Task: estimate the r2SCAN result for SrCaMg in I4mm.
Answer: volume of the unit cell (Z = 2) 236.0 Å³ and volume per atom 39.33 Å³

Task: estimate the PBEsol result for scheelite-type calcium selenate.
Answer: cell volume V 296.1 Å³, number of atoms in the cell 24 and volume per atom 12.34 Å³